[measured] LaCuO2.5 (very low temperature, for Cu): ordered moment = 0.5 μB